Simulation summary

At the r²SCAN level, SnRuSbO6 [P42nm] (at 300 K) shows a lattice thermal conductivity of 32 W/(m K), an isotopically pure lattice thermal conductivity of 33 W/(m K), a lattice thermal conductivity in 100 nm grains of 16 W/(m K), a lattice thermal diffusivity of 12 mm²/s, an isochoric heat capacity of 2.64 MJ/(m³ K) and a heat capacity weighted anharmonic linewidth percent of frequency of 0.68.

According to r²SCAN, SrGeIrO<sub>6</sub> [P-31c] (T = 300 K) has a lattice thermal conductivity of 6.9 W/(m K), an isotopically pure lattice thermal conductivity of 6.9 W/(m K), a lattice thermal conductivity in 100 nm grains of 4.6 W/(m K), a lattice thermal diffusivity of 3.0 mm²/s, an isochoric heat capacity of 2.30 MJ/(m³ K) and a heat capacity weighted anharmonic linewidth percent of frequency of 1.3.

At the r²SCAN level, BeP<sub>2</sub>O<sub>6</sub> [P2<sub>1</sub>/c] (T = 600 K) shows a lattice thermal conductivity (a) of 1.9 W/(m K), a lattice thermal conductivity (b) of 2.3 W/(m K) and a lattice thermal conductivity (c) of 3.1 W/(m K).

At the r2SCAN+U level, ZrVSi<sub>2</sub>O<sub>7</sub> [C2] (T = 600 K) shows a lattice thermal conductivity of 3.6 W/(m K), an isotopically pure lattice thermal conductivity of 3.6 W/(m K), a lattice thermal conductivity in 100 nm grains of 2.9 W/(m K), a lattice thermal diffusivity of 1.2 mm²/s, an isochoric heat capacity of 3.10 MJ/(m³ K) and a heat capacity weighted anharmonic linewidth percent of frequency of 4.5.

At the r2SCAN+rVV10 level, LaAs2 [P21/c] (at 600 K) shows a lattice thermal conductivity of 2.3 W/(m K), an isotopically pure lattice thermal conductivity of 2.3 W/(m K), a lattice thermal conductivity in 100 nm grains of 1.7 W/(m K), a lattice thermal diffusivity of 1.4 mm²/s, an isochoric heat capacity of 1.63 MJ/(m³ K) and a heat capacity weighted anharmonic linewidth percent of frequency of 2.7.

According to r²SCAN, Ca2B2O5 [P21/c] (at 600 K) has a lattice thermal conductivity (a) of 2.4 W/(m K), a lattice thermal conductivity (b) of 1.9 W/(m K) and a lattice thermal conductivity (c) of 2.0 W/(m K).

According to r²SCAN, KSmPdO<sub>3</sub> [C2/m] (T = 300 K) has a lattice thermal conductivity of 4.0 W/(m K), an isotopically pure lattice thermal conductivity of 4.1 W/(m K), a lattice thermal conductivity in 100 nm grains of 2.8 W/(m K), a lattice thermal diffusivity of 1.8 mm²/s, an isochoric heat capacity of 2.30 MJ/(m³ K) and a heat capacity weighted anharmonic linewidth percent of frequency of 4.0.

According to r2SCAN+rVV10, SrCa<sub>5</sub>Te<sub>6</sub> [C2/m] (T = 600 K) has a lattice thermal conductivity of 3.3 W/(m K), an isotopically pure lattice thermal conductivity of 3.3 W/(m K), a lattice thermal conductivity in 100 nm grains of 2.3 W/(m K), a lattice thermal diffusivity of 2.6 mm²/s, an isochoric heat capacity of 1.25 MJ/(m³ K) and a heat capacity weighted anharmonic linewidth percent of frequency of 3.3.